DFT results

compound  symmetry  theory  result
S4Te2Zr3  P3m1  r²SCAN+D3(BJ)  conventional cell volume (Z = 1) 228.1 Å³
C14 TiCr2  P63/mmc  PET-OMat-S (machine-learned potential)  conventional cell volume 160.7 Å³; number of atoms in the cell 12